Computed values

C24H32Br2N4O6 (P-1) by r²SCAN+rVV10 -> shortest H–O distance 1.02 Å, shortest H–N distance 1.03 Å, shortest C–H distance 1.08 Å, shortest C–O distance 1.22 Å, shortest C–N distance 1.33 Å, shortest C–C bond length 1.38 Å
sodium zinc manganese oxide (Na2ZnMn2O6) (C2/m) by r²SCAN+U -> Curie point temperature 26 K, mean-field estimate of the ordering temperature 66 K, paramagnetic Curie temperature θp 66 K, width of the magnon spectrum 22 meV, spin-wave stiffness 7.1 meV Å², micromagnetic exchange stiffness 0.14 pJ/m